Computed values

We ran r2SCAN+rVV10 on Fr₂NaLaAt₆ in Fm3̄m, #225 and found that its electric field gradient V_zz at Fr is 0.00 ×10²¹ V/m², its electric field gradient V_zz at Na is 0.00 ×10²¹ V/m², its electric field gradient V_zz at La is 0.00 ×10²¹ V/m², its electric field gradient V_zz at At is 17.6 ×10²¹ V/m² and its EFG asymmetry parameter η at the At site is 0.00. We ran r2SCAN+rVV10 on Li2PbTcCl8 in P-1 and found that its electric field gradient V_zz at Li is 0.085 ×10²¹ V/m², its EFG asymmetry parameter η at the Li site is 0.77, its magnitude of e²qQ/h at the Li site is 0.082 MHz, its max. NQR freq. (Li) is 0.045 MHz, its electric field gradient V_zz at Pb is 24.4 ×10²¹ V/m² and its EFG asymmetry parameter η at the Pb site is 0.71.